cubic V<sub>3</sub>Zn (space group Pm-3n) by DFT-r2SCAN => unit cell volume (Z = 2) 106.0 Å³
orthorhombic K<sub>2</sub>Al<sub>2</sub>Po<sub>3</sub>Te (space group Fmm2) by DFT (LDA) => cell volume V (32 atoms) 1015 Å³, volume per atom 31.70 Å³
InGa3Te2S2 (space group P3m1) by PET-OMat-S+D3(BJ) (machine-learned potential) => unit cell volume 213.2 Å³, number of formula units Z 1
orthorhombic ScTa<sub>2</sub>Ru (space group Immm) by MACE-MPA-0 (machine-learned potential) => unit-cell volume 139.4 Å³, number of formula units Z 2